DFT results

Compound  Symmetry  Method  Hydrogenic donor ionization energy E$_{D}$ [meV]  a$_{B}$* of a hydrogen-like donor [Å]  ε$_{static}$ (point-charge screening)
InMg$_{2}$PN$_{4}$  Pmn2$_{1}$  DFT (r2SCAN)  56.2  14.0  9.1